First-principles data

With r²SCAN, we obtain for tetragonal La$_{2}$ZrN$_{2}$S$_{2}$ (space group I4/mmm, #139) a principal component of the electric field gradient at the sulfur site of -0.20 ×10²¹ V/m², a (V$_{xx}$ − V$_{yy}$)/V$_{zz}$ at the S site of 0.00, a magnitude of the S quadrupole coupling constant of 0.343 MHz and a highest ν$_{NQR}$(S) of 0.172 MHz.

With PBEsol with the coupling to phonons, with spin-orbit coupling, we obtain for rhombohedral Th$_{2}$CN (space group R$\bar{3}$m, #166) a linear specific heat coefficient including spin-orbit effects of 8.93 mJ/(mol K²).

Calculations on Ta5Ru (space group Cmmm) with MS-PBEl yield a DOS within ~0.2 eV of E$_{F}$ of 0.779 states/eV per atom.

Calculations on hexagonal La$_{3}$AlVSe$_{7}$ (space group P6$_{3}$, #173) with r2SCAN+rVV10 (remark: without LO-TO splitting) yield a highest phonon wavenumber at q = 0 (without LO–TO splitting) of 389 cm^-1.

With PBEsol, we obtain for hexagonal TiPo (space group P6$_{3}$/mmc, #194) an a of 3.723 Å and a c-axis length of 7.513 Å. In the lab, it shows a = 3.992, c = 6.569 Å (NiAs type, 298 K).

Calculations on orthorhombic BiSbS$_{3}$ (100) (space group Pnma, #62) (S termination above Sb) with r2SCAN+rVV10 yield a directionally averaged tensile surface stress of 0.2 N/m.

Calculations on orthorhombic PdP$_{2}$O$_{6}$ (space group Pmna, #53) with r²SCAN yield a percentage lattice strain Δa/a at 1% volume dilatation of -0.04, a relative change in lattice constant b (%) for a volume expansion of 1% of 0.51 and a per cent change in c-axis length for a unit-cell volume change of 1 per cent of 0.52.

Calculations on ZrTaPd14 (space group P4/mmm) with r²SCAN yield a 450 nm reflectance of 59 %, a 550 nm reflectance of 62 %, a 633 nm reflectance of 63 % and a 650 nm reflectance of 63 %.

Calculations on Th5Ge4As (space group I4/m) with r²SCAN yield a plasma frequency of 2.77 eV, a r.m.s. Fermi speed of 5.09 ×10⁵ m/s, a bulk resistivity × electron mean free path of 32.9 ×10⁻¹⁶ Ω m², a smallest principal plasma frequency of 2.73 eV, an ω$_{p}$,max of 2.85 eV and a ρ$_{0λ}$ along the best axis of 30.5 ×10⁻¹⁶ Ω m².

With r²SCAN, we obtain for monoclinic SnIrTe (space group P2$_{1}$/c, #14) a principal component of the electric field gradient at the tin site of -33.7 ×10²¹ V/m², a (V$_{xx}$ − V$_{yy}$)/V$_{zz}$ at the Sn site of 0.27, a principal component of the electric field gradient at the tellurium site of -13.2 ×10²¹ V/m² and a (V$_{xx}$ − V$_{yy}$)/V$_{zz}$ at the Te site of 0.54.

With PBEsol, we obtain for monoclinic LaSc$_{3}$Lu$_{4}$S$_{12}$ (space group Pm, #6) a heat of formation of -2.0 eV/atom.

Calculations on gurimite (barium orthovanadate) ((0001) biaxial strain, ε = -1%) with r²SCAN (remark: without LO-TO splitting) yield a highest phonon wavenumber at q = 0 (without LO–TO splitting) of 872 cm^-1.

Calculations on holes in HgCd7Te8 (space group F-43m) with r2SCAN+SOC (remark: The undoped crystal's own electrons and holes change the coefficient by 10 μV/K or more up to 10¹⁸ per cm³ at 900 K, and the second set's often at heavier doping and lower temperature too. Those values hang on the gap, and on giving electrons and holes the same relaxation time. r2SCAN usually makes a gap too narrow. HSE06 gives these bands a gap of 1.00 eV) yield a thermopower at 900 K for a doping level of 1e+18 cm⁻³ of 267 uV/K, a thermopower at 900 K for a doping level of 1e+19 cm⁻³ of 412 uV/K, a thermopower at 900 K for a doping level of 1e+20 cm⁻³ of 228 uV/K and a thermopower at 900 K for a doping level of 1e+21 cm⁻³ of 82 uV/K.

With HSE06, we obtain for Al on Zn's site next to a vacancy of Te in ZnTe (space group F-43m) (remark: Al_Zn–v_Te can rearrange into a lower defect) a magnetic moment (q = +3) of 0 μB and a magnetic moment (q = +1) of 0 μB.

Calculations on orthorhombic ScCoSn$_{2}$ (space group Cmcm, #63) with r²SCAN yield a computed electronic band gap E$_{g}$ with SOC included of 0.00 eV.

With r²SCAN, we obtain for orthorhombic Mg$_{6}$Ni$_{2}$In (space group Immm, #71) a ⟨V$_{Bader}$⟩(Mg) of 8.2 Å3, a ⟨V$_{Bader}$⟩(Ni) of 37.1 Å3 and a ⟨V$_{Bader}$⟩(In) of 47.2 Å3.

Calculations on orthorhombic SrSn$_{4}$ (space group Cmcm, #63) with Eliashberg theory (on r2SCAN's linear response, with PBEsol's spin-orbit correction) yield an intrinsic coherence length ξ$_{0}$ (r²SCAN, SOC-corrected where applicable) of 68 nm, a λ × mean-squared phonon energy from r2SCAN (SOC correction included, if any) of 84 meV² and a logarithmically averaged phonon energy ħω_log of 7.2 meV.

With r²SCAN, we obtain for W3Ga (space group Pm-3n) a heat of formation of 0.0 eV/atom.

With r2SCAN+SOC, we obtain for Rb₃AsBr₆ (space group No. 14) an energy separation of the spin-split valence bands of 0.00 meV, an α (VB spin splitting) of 0.00 eV Å, a conduction band spin-splitting energy of 0.00 meV and a SOC-induced spin-splitting parameter α (conduction band) of 0.00 eV Å.

With HSE06, we obtain for Te substituting for Sb (site 4 of 4) in In5Al3As4Sb4 (space group R3m) (1 in 12) (remark: doubtful: it includes the strain energy of another functional's geometry) an energy of substitution of 0.4 eV.

Calculations on monoclinic CuInTeS (space group Cc, #9) with r2SCAN+SOC (remark: The undoped crystal's own electrons and holes change the coefficient by 10 μV/K or more up to 10¹⁸ per cm³ at 600 K and up to 10¹⁹ at 900 K, and the second set's often at heavier doping and lower temperature too. Those values, of which some even have their sign reversed, hang on the gap, and on giving electrons and holes the same relaxation time. r2SCAN usually makes a gap too narrow. HSE06 gives these bands a gap of 1.00 eV) yield a Seebeck coefficient α at 300 K without doping of -560 uV/K, a Seebeck coefficient α at 600 K without doping of -274 uV/K and a Seebeck coefficient α at 900 K without doping of -180 uV/K.

With HSE06, we obtain for Cu4Sn (space group I4/m) (-1.6% biaxial strain in the (001) plane) a softest optical mode frequency at q = 0 (negative if unstable) of 101.4 cm^-1.

With r2SCAN+U, we obtain for monoclinic vanadium sesquioxide (remark: the magnetic order is undecided) a largest local moment of 1.46 μB and a magnetisation μ$_{0M}$ of 0.00 T. Measurements on it find an ordered moment of 1.2 μB (monoclinic, for V, antiferromagnetic phase).

Calculations on monoclinic Na$_{3}$AcBi$_{2}$Te$_{6}$ (space group C2/m, #12) with r2SCAN+rVV10 yield a heat of formation of -1.0 eV/atom.

With r²SCAN, we obtain for Ba2NbN3 (space group C2/c) (at 600 K) a cubic anharmonicity of the forces at classical thermal amplitudes as a percentage of the harmonic term of 21, a four-phonon scattering as a percentage of all scattering of heat-carrying phonons of 17 and a coherences' conductivity κ$_{C}$ as a percentage of total lattice thermal conductivity of 36.

Calculations on YGe3O6H3 (space group R3m) with vdW-DF-cx yield a hole effective mass (harmonic mean over directions) of 2.718 m₀.

With r²SCAN, we obtain for Y2AgIn (space group Fm-3m) a V/N of 25 Å³/atom.

Calculations on orthorhombic Y$_{3}$AlSi$_{3}$ (space group Cmcm, #63) with r²SCAN yield an interband contribution to ε$_{2}$ at 3 eV of 15 and an interband contribution to ε$_{2}$ at 5 eV of 9.9.

Calculations on orthorhombic ordered Ba$_{0.5}$Sr$_{0.5}$Sn (space group Pmc2$_{1}$, #26) with r²SCAN yield a Fermi-level DOS including spin-orbit effects of 0.34 per eV per atom.

Calculations on tetragonal FeSnOS (space group P4/nmm, #129) with r²SCAN yield a maximum local spin magnetic moment μ$_{spin}$ within a sphere of 3.39 μB.

Calculations on rhombohedral Na$_{3}$Cr$_{3}$SnS$_{8}$ (space group R$\bar{3}$m, #166) with r²SCAN yield a magnitude of the Cr quadrupole coupling constant of 1.92 MHz, a highest ν$_{NQR}$(Cr) of 0.981 MHz, a principal component of the electric field gradient at the tin site of 0.90 ×10²¹ V/m² and a (V$_{xx}$ − V$_{yy}$)/V$_{zz}$ at the Sn site of 0.36.

Calculations on tetragonal TiWMn$_{2}$Fe$_{2}$Si$_{2}$ (space group I$\bar{4}$2d, #122) with HSE06 yield a computed direct gap E$_{g}$^dir of 0.69 eV and a computed electronic band gap E$_{g}$ with SOC included of 0.63 eV.